Th<sub>2</sub>Ni<sub>5</sub>Ru<sub>3</sub>P in #38 / DFT-PBE / net moment 0.00 μB/formula unit
MgSe in P4332 / r²SCAN+rVV10 / net moment 0.00 μB/formula unit
Hf<sub>2</sub>Co in #62 / DFT-r2SCAN / net moment 0.00 μB/formula unit
Co2PdSi2 in P4/mbm / DFT-r2SCAN / net moment 0.00 μB/formula unit
LaPd<sub>2</sub>P<sub>2</sub> in #139 / DFT-r2SCAN / net moment 0.00 μB/formula unit
Co<sub>4</sub>N in #221 / mBEEF / net moment 6.54 μB/formula unit
CaTi<sub>2</sub>N<sub>3</sub> in #71 / DFT-r2SCAN / net moment 0.00 μB/formula unit
Ag<sub>4</sub>P<sub>3</sub> in #148 / r²SCAN+rVV10 / net moment 0.00 μB/formula unit
Rb<sub>2</sub>V<sub>8</sub>O<sub>17</sub> in #12 / PBE+U (remark: another spin order may be lower) / net moment 7.99 μB/formula unit
Pr<sub>2</sub>CoSi in #160 / r²SCAN+rVV10 (remark: 4f moments left out; the magnetic order is undecided) / net moment 0.54 μB/formula unit
PbZnC<sub>8</sub>O<sub>8</sub>N<sub>12</sub>H<sub>20</sub>Cl<sub>4</sub> in #2 / HSE06+D3 / net moment 0.00 μB/formula unit
Mn<sub>2</sub>CoCuSb<sub>2</sub> in #122 / DFT-r2SCAN / net moment 8.05 μB/formula unit